Calculated properties

SCAN+rVV10 gives WKCsO₂F₄ [Cm] a unit cell volume of 306.8 Å³ and a number of atoms in the cell of 18. DFT (r2SCAN) gives Al₂Co₃B₂ [Cmmm] a unit cell volume (Z = 2) of 135.2 Å³. DFT (r2SCAN) predicts that Mn5Al [Cmmm] has a unit cell volume of 165.6 Å³ and a number of atoms in the cell of 12. r²SCAN+U gives Fe3CrO6 [Pc] a unit cell volume (Z = 2) of 200.6 Å³. BEEF-vdW predicts that Ni₂LaSb₂ [I4/mmm] has a unit cell volume of 211.5 Å³ and a number of formula units Z of 2. DFT-PBEsol predicts that Ta₂FeO₆ [P4₂/mnm] has a unit cell volume (18 atoms) of 206.0 Å³. DFT (r2SCAN) predicts that SrCoN3 [C2/m] has a unit cell volume (20 atoms) of 332.0 Å³ and a volume per atom of 16.60 Å³. DFT (r2SCAN) predicts that Al₄Cu₇Zr₂Y₂ [Cmm2] has a unit cell volume of 492.3 Å³ and a number of formula units Z of 2.